formula & space group & theory & linear specific heat coefficient γ [mJ/(mol K²)] \\
\hline
InPd$_{2}$AgAu & Cm & PBEsol+DMFT & 3.770 \\